First-principles data

Au-In compound Au$_3$In (Pm$\bar{3}$m) | PET-MAD-S 1.6 (machine-learned potential) | cell volume: 74.23 Å³ | number of formula units Z: 1